{"formula": "Ti2V2Mo3", "sg": "C2/m", "xc": "DFT (r2SCAN)", "mean Bader atomic volume of titanium [Å³]": 11.3, "mean Bader atomic volume of vanadium [Å³]": 14.8, "mean Bader atomic volume of molybdenum [Å³]": 18.4}